DFT results

According to r2SCAN+rVV10, monoclinic N4Nb3O2Rb (C2/m, No. 12) has a crystallographic density D_x of 4.95 g/cm³, a decomposition energy (negative if stable) of 34 meV/atom and an atomization energy per atom of 6.23 eV per atom.